[r²SCAN+rVV10] AgIn₄SbSe₈ (R3m): states at Fermi level with spin-orbit coupling = 0.08 per eV per atom
[r²SCAN] Ca₂TiIr₄Ge₃ (P4̄m2): states at Fermi level with spin-orbit coupling = 0.46 per eV per atom
[r²SCAN] CaPt₃In₂ (P6/mmm): states at Fermi level with spin-orbit coupling = 0.31 per eV per atom
[r²SCAN] Sc₂W₄Al₃C₃ (C2/c): states at Fermi level with spin-orbit coupling = 0.52 per eV per atom, cohesive energy with spin-orbit coupling = 6.38 eV/atom
[r²SCAN] Nb₆AuIn (Pm3̄): states at Fermi level with spin-orbit coupling = 1.48 per eV per atom
[r²SCAN+rVV10] Rb₄Pu₃HfTe₈ (R3̄m): states at Fermi level with spin-orbit coupling = 0.93 per eV per atom
[r²SCAN] IrPt2 (I4/mmm): states at Fermi level with spin-orbit coupling = 1.61 per eV per atom, cohesive energy with spin-orbit coupling = 5.48 eV/atom
[r²SCAN] Ir₂GeAs (Pmc2₁): states at Fermi level with spin-orbit coupling = 0.17 per eV per atom
[r²SCAN+rVV10] TaS₅ (P2₁/m): states at Fermi level with spin-orbit coupling = 0.28 per eV per atom, cohesive energy with spin-orbit coupling = 4.40 eV/atom
[r²SCAN] Au₄InGeSb₂ (Fmmm): states at Fermi level with spin-orbit coupling = 0.46 per eV per atom
[r²SCAN] Zr2IrCu (Pmc21): states at Fermi level with spin-orbit coupling = 0.64 per eV per atom, cohesive energy with spin-orbit coupling = 5.96 eV/atom
[r²SCAN] LaAu₂Al₅ (Immm): states at Fermi level with spin-orbit coupling = 0.31 per eV per atom